{"compound": "cubic RaSrMgMoO₆", "space_group": "F4̄3m, No. 216", "method": "PET-MAD-S 1.6 (machine-learned potential)", "unit cell volume (Z = 4) [Å³]": 518.5}
{"compound": "tetragonal PdPt₂S₃", "space_group": "P4₂/mmc, No. 131", "method": "HSEsol", "volume of the conventional unit cell (12 atoms) [Å³]": 218.6, "volume per atom [Å³]": 18.22}